Simulation summary

monoclinic C14H12O8SZn (space group P2/c, #13) / r2SCAN+rVV10 / formation energy relative to the convex hull 194 meV atom⁻¹ / E_coh per atom 5.05 eV per atom / ρ 1.95 g/cc